Calculations on Ba2CuZn3Ge4 [P-4m2] with r2SCAN meta-GGA yield a DOS at EF of 0.30 per eV per atom. Calculations on Zr2VSe4 [C2/m] with HSE06 hybrid DFT yield a calculated energy band gap of 0.00 eV. With r2SCAN meta-GGA, we obtain for Ca4PdO6 [R-3c] a maximum phonon wavenumber of 637 1/cm, a maximum longitudinal phonon frequency at the Gamma point of 637 1/cm, a phonon band center of 319 1/cm, a θD (from mean phonon frequency) of 611 K, a largest gap in the phonon spectrum of 14 1/cm and an E_ZPE of 59.2 meV/atom. With r2SCAN+rVV10 shifted to the HSE06 gap, we obtain for Sr2MgBi2 [Cmc2_1] a long-wavelength index of refraction of 3.23, an optical dielectric constant of 10.4, an index of refraction n for 589 nm light of 4.16, a Δn (long-wavelength limit) of 0.033, an optical birefringence at 589 nm of 0.334 and a lowest photon energy with direct absorption coefficient α_dir ≥ 1 μm⁻¹ of 1.13 eV.